Simulation summary

r²SCAN run on orthorhombic Cu4TaTi [#71] finished: volume of the conventional unit cell = 158.3 Å³, number of atoms in the cell = 12, volume per atom = 13.19 Å³
r²SCAN run on β-Pt2Si finished: volume of the conventional unit cell (9 atoms) = 131.0 Å³
MACE-MPA-0 (machine-learned potential) run on tetragonal Ga2SbAs [#115] finished: volume of the conventional unit cell (12 atoms) = 320.1 Å³
rev-vdW-DF2 run on trigonal MoTiN2 [#164] finished: volume of the conventional unit cell (Z = 1) = 39.11 Å³
LDA run on cubic Cu [#225] finished: volume of the conventional unit cell (4 atoms) = 43.56 Å³
GGA-PBEsol run on monoclinic PdNiCo2 [#11] finished: volume of the conventional unit cell = 92.83 Å³, number of atoms in the cell = 8, volume per atom = 11.60 Å³
r²SCAN run on tetragonal MoGd2O5 [#84] finished: volume of the conventional unit cell (32 atoms) = 440.6 Å³
PBE+U run on tetragonal WSO6 [#99] finished: volume of the conventional unit cell (Z = 1) = 103.0 Å³
PET-OMat-S (machine-learned potential) run on Hf7Mo [I4/mmm] finished: volume of the conventional unit cell = 340.6 Å³, number of formula units Z = 2, volume per atom = 21.29 Å³
LAK run on tetragonal BiInAu2 [#123] finished: volume of the conventional unit cell (4 atoms) = 109.8 Å³, volume per atom = 27.44 Å³
PBE+U run on rhombohedral CrRh2BiO6 [#146] finished: volume of the conventional unit cell (hexagonal axes) = 359.7 Å³, number of atoms in the cell = 30, volume per atom = 11.99 Å³
r²SCAN run on rhombohedral Sn3WP6O24 [#146] finished: volume of the conventional unit cell (hexagonal axes, 102 atoms) = 1406 Å³, volume per atom = 13.78 Å³
r²SCAN run on monoclinic Ni8Co4Fe [#12] finished: volume of the conventional unit cell = 277.5 Å³, number of formula units Z = 2
LDA run on Li4OCl2 [I4/mmm] finished: volume of the conventional unit cell (Z = 2) = 172.0 Å³, volume per atom = 12.28 Å³
PET-OMat-S (machine-learned potential) run on BaCaZnIn [F-43m] finished: volume of the conventional unit cell = 518.3 Å³, number of atoms in the cell = 16
GGA-PBEsol run on La2Cl3I3 [P-6] finished: volume of the conventional unit cell (8 atoms) = 246.4 Å³
r²SCAN run on orthorhombic Sn3NiFe2 [#65] finished: volume of the conventional unit cell = 217.0 Å³, number of atoms in the cell = 12, volume per atom = 18.08 Å³
r²SCAN run on orthorhombic VYB4 [#65] finished: volume of the conventional unit cell = 240.0 Å³, number of atoms in the cell = 24
r²SCAN run on hexagonal GaZnMn6Nb6Si4 [#189] finished: volume of the conventional unit cell (Z = 1) = 269.5 Å³, volume per atom = 14.97 Å³
r²SCAN run on monoclinic Ca5SrTe6 [#12] finished: volume of the conventional unit cell (Z = 2) = 803.2 Å³
AM05 run on hexagonal CrMnP2 [#194] finished: volume of the conventional unit cell (Z = 2) = 94.54 Å³
GGA-PBEsol run on orthorhombic Ti4CN [#22] finished: volume of the conventional unit cell (24 atoms) = 304.3 Å³, volume per atom = 12.68 Å³
PET-MAD-S 1.6 (machine-learned potential) run on Ti3Pd3Si2Ge [P-6] finished: volume of the conventional unit cell (Z = 1) = 134.7 Å³
r²SCAN run on tetragonal GaCu8 [#139] finished: volume of the conventional unit cell = 211.6 Å³, number of formula units Z = 2